DFT results

In experiments on Sr(NO3)2 (Pa-3), the heat capacity is 149.9 J/(mol K) (298 K). We ran DFT-r2SCAN on Sr(NO3)2 (strontium nitrate) (Pa-3, No. 205) and found that its heat capacity at constant volume (50 K) is 41.4 J/(mol K), its heat capacity at constant volume (100 K) is 87.3 J/(mol K), its heat capacity at constant volume (200 K) is 119.7 J/(mol K), its heat capacity at constant volume (298 K) is 141.3 J/(mol K), its heat capacity at constant volume (600 K) is 184.5 J/(mol K) and its heat capacity at constant volume (1000 K) is 207.0 J/(mol K).
We ran r²SCAN+rVV10 on Cs2Ga2As2O (C2/m, No. 12) and found that its heat capacity at constant volume (50 K) is 68.6 J/(mol K), its heat capacity at constant volume (100 K) is 119.7 J/(mol K), its heat capacity at constant volume (200 K) is 152.6 J/(mol K), its heat capacity at constant volume (298 K) is 163.1 J/(mol K), its heat capacity at constant volume (600 K) is 171.5 J/(mol K) and its heat capacity at constant volume (1000 K) is 173.6 J/(mol K).
We ran DFT-r2SCAN on double perovskite Ca2AlTaO6 and found that its heat capacity at constant volume (50 K) is 20 J/(mol K), its heat capacity at constant volume (100 K) is 70 J/(mol K), its heat capacity at constant volume (200 K) is 147 J/(mol K), its heat capacity at constant volume (298 K) is 188 J/(mol K), its heat capacity at constant volume (600 K) is 230 J/(mol K) and its heat capacity at constant volume (1000 K) is 242 J/(mol K).
We ran r²SCAN+rVV10 on SrGe2P2 (R-3m, No. 166) and found that its heat capacity at constant volume (50 K) is 35.0 J/(mol K), its heat capacity at constant volume (100 K) is 75.5 J/(mol K), its heat capacity at constant volume (200 K) is 107.5 J/(mol K), its heat capacity at constant volume (298 K) is 116.0 J/(mol K), its heat capacity at constant volume (600 K) is 122.5 J/(mol K) and its heat capacity at constant volume (1000 K) is 124.0 J/(mol K).